Calculated properties

compound & space group & functional & result \\
\hline
erbium oxyselenide & No. 164 & r²SCAN & EFG Vzz (O) -1.95 ×10²¹ V/m²; EFG asymmetry (O) 0.00; O NQCC (absolute value) 1.21 MHz; highest O NQR frequency 0.362 MHz; EFG Vzz (Se) 6.79 ×10²¹ V/m²; EFG asymmetry (Se) 0.00 \\
Y2MgTiN & P4/mmm & r²SCAN & EFG Vzz (Y) -8.24 ×10²¹ V/m²; EFG asymmetry (Y) 0.59; EFG Vzz (Mg) 0.43 ×10²¹ V/m²; EFG asymmetry (Mg) 0.38; Mg NQCC (absolute value) 2.08 MHz; highest Mg NQR frequency 0.607 MHz \\
YScAu & P-62m & r²SCAN & EFG Vzz (Y) 3.56 ×10²¹ V/m²; EFG asymmetry (Y) 0.54; EFG Vzz (Sc) -0.89 ×10²¹ V/m²; EFG asymmetry (Sc) 0.03; Sc NQCC (absolute value) 4.72 MHz; highest Sc NQR frequency 1.01 MHz \\
Mg2NiAu intermetallic & No. 123 & r²SCAN & EFG Vzz (Mg) -0.01 ×10²¹ V/m²; EFG Vzz (Ni) -0.77 ×10²¹ V/m²; EFG asymmetry (Ni) 0.00; Ni NQCC (absolute value) 3.03 MHz; highest Ni NQR frequency 1.51 MHz \\
Cr2B & I4/mcm & r²SCAN & EFG Vzz (Cr) 1.59 ×10²¹ V/m²; EFG asymmetry (Cr) 0.12; Cr NQCC (absolute value) 5.77 MHz; highest Cr NQR frequency 2.89 MHz; EFG Vzz (B) 1.12 ×10²¹ V/m²; EFG asymmetry (B) 0.00 \\
ScMg2TiCu4 intermetallic & No. 123 & r²SCAN & EFG Vzz (Sc) -0.22 ×10²¹ V/m²; EFG asymmetry (Sc) 0.00; Sc NQCC (absolute value) 1.19 MHz; highest Sc NQR frequency 0.255 MHz; EFG Vzz (Ti) 0.18 ×10²¹ V/m²; EFG asymmetry (Ti) 0.00 \\
lead actinium silver sulfide (PbAcAgS3) & No. 11 & r2SCAN+rVV10 & EFG Vzz (Ag) 3.88 ×10²¹ V/m²; EFG asymmetry (Ag) 0.56; EFG Vzz (Pb) -12.3 ×10²¹ V/m²; EFG asymmetry (Pb) 0.07; EFG Vzz (Ac) -12.5 ×10²¹ V/m²; EFG asymmetry (Ac) 0.90 \\
delta-gadolinium pyrosilicate & No. 62 & r²SCAN & EFG Vzz (Gd) 10.1 ×10²¹ V/m²; EFG asymmetry (Gd) 0.58; Gd NQCC (absolute value) 312 MHz; highest Gd NQR frequency 164 MHz \\
C13H14FNO6 & No. 2 & r2SCAN+rVV10 & EFG Vzz (N) -2.29 ×10²¹ V/m²; EFG asymmetry (N) 0.20; N NQCC (absolute value) 1.13 MHz; highest N NQR frequency 0.903 MHz; EFG Vzz (F) 30.1 ×10²¹ V/m²; EFG asymmetry (F) 0.02 \\
cubic indium germanate & - & r²SCAN & EFG Vzz (In) -11.8 ×10²¹ V/m²; EFG asymmetry (In) 0.00; In NQCC (absolute value) 220 MHz; highest In NQR frequency 36.6 MHz; EFG Vzz (Ge) 1.82 ×10²¹ V/m²; EFG asymmetry (Ge) 0.00 \\
Ni9Ge2As & P4/mmm & r²SCAN & EFG Vzz (Ge) -0.21 ×10²¹ V/m²; EFG asymmetry (Ge) 0.00; Ge NQCC (absolute value) 0.973 MHz; highest Ge NQR frequency 0.162 MHz; EFG Vzz (As) 0.86 ×10²¹ V/m²; EFG asymmetry (As) 0.00 \\
sodium bismuth manganese chloride (NaBiMnCl6) & No. 163 & r2SCAN+U+rVV10 & EFG Vzz (Na) 0.028 ×10²¹ V/m²; EFG asymmetry (Na) 0.00; Na NQCC (absolute value) 0.070 MHz; highest Na NQR frequency 0.035 MHz; EFG Vzz (Bi) 4.42 ×10²¹ V/m²; EFG asymmetry (Bi) 0.00 \\
V12NiPt3 intermetallic & No. 47 & r²SCAN & EFG Vzz (Ni) -0.28 ×10²¹ V/m²; EFG asymmetry (Ni) 0.95; Ni NQCC (absolute value) 1.10 MHz; highest Ni NQR frequency 0.628 MHz \\
Cu2AgGa8 intermetallic & No. 12 & r²SCAN & EFG Vzz (Cu) 1.50 ×10²¹ V/m²; EFG asymmetry (Cu) 0.65; Cu NQCC (absolute value) 7.97 MHz; highest Cu NQR frequency 4.25 MHz; EFG Vzz (Ag) -9.39 ×10²¹ V/m²; EFG asymmetry (Ag) 0.17 \\
MoCrAl intermetallic & No. 107 & r²SCAN & EFG Vzz (Mo) 0.41 ×10²¹ V/m²; EFG asymmetry (Mo) 0.00; Mo NQCC (absolute value) 0.218 MHz; highest Mo NQR frequency 0.066 MHz; EFG Vzz (Cr) -1.74 ×10²¹ V/m²; EFG asymmetry (Cr) 0.00 \\
lanthanum scandium platinum germanide (La2ScPt4Ge3) & No. 115 & r²SCAN & EFG Vzz (La) 6.25 ×10²¹ V/m²; La NQCC (absolute value) 31.1 MHz; highest La NQR frequency 6.65 MHz; EFG Vzz (Sc) 3.03 ×10²¹ V/m²; EFG asymmetry (Sc) 0.00 \\
ThNiAs & I41md & r²SCAN & EFG Vzz (Th) 2.22 ×10²¹ V/m²; EFG asymmetry (Th) 0.37; Th NQCC (absolute value) 167 MHz; highest Th NQR frequency 48.7 MHz; EFG Vzz (Ni) 3.37 ×10²¹ V/m²; EFG asymmetry (Ni) 0.09 \\
cobalt manganese sulfide (CoMn2S4) & No. 12 & r²SCAN & EFG Vzz (Co) 6.70 ×10²¹ V/m²; EFG asymmetry (Co) 0.75; Co NQCC (absolute value) 68.0 MHz; highest Co NQR frequency 13.7 MHz; EFG Vzz (Mn) -0.46 ×10²¹ V/m²; EFG asymmetry (Mn) 0.17 \\
TaNi6Zn intermetallic & No. 187 & r²SCAN & EFG Vzz (Ta) -2.60 ×10²¹ V/m²; EFG asymmetry (Ta) 0.00; Ta NQCC (absolute value) 199 MHz; highest Ta NQR frequency 42.6 MHz; EFG Vzz (Zn) -0.17 ×10²¹ V/m²; EFG asymmetry (Zn) 0.00 \\
Sr2PbMnO6 & P21/c & r2SCAN+U & EFG Vzz (Sr) -4.60 ×10²¹ V/m²; EFG asymmetry (Sr) 0.55; Sr NQCC (absolute value) 33.9 MHz; highest Sr NQR frequency 5.51 MHz; EFG Vzz (Pb) 1.81 ×10²¹ V/m²; EFG asymmetry (Pb) 0.32 \\
barium dysprosium copper oxide (BaDy2CuO5) & No. 62 & r2SCAN+U & EFG Vzz (Ba) 11.5 ×10²¹ V/m²; EFG asymmetry (Ba) 0.01; Ba NQCC (absolute value) 65.9 MHz; highest Ba NQR frequency 33.0 MHz; EFG Vzz (Cu) -13.6 ×10²¹ V/m²; EFG asymmetry (Cu) 0.02 \\
CaRhPd intermetallic & No. 74 & r²SCAN & EFG Vzz (Pd) -8.26 ×10²¹ V/m²; EFG asymmetry (Pd) 0.34; Pd NQCC (absolute value) 132 MHz; highest Pd NQR frequency 38.7 MHz \\
LaPdGa3 intermetallic & No. 63 & r²SCAN & EFG Vzz (La) -2.52 ×10²¹ V/m²; EFG asymmetry (La) 0.19; La NQCC (absolute value) 12.5 MHz; highest La NQR frequency 2.68 MHz; EFG Vzz (Pd) 5.22 ×10²¹ V/m²; EFG asymmetry (Pd) 0.14 \\
Am6TeO12 & R-3 & r²SCAN & EFG Vzz (Te) 3.92 ×10²¹ V/m²; EFG asymmetry (Te) 0.00 \\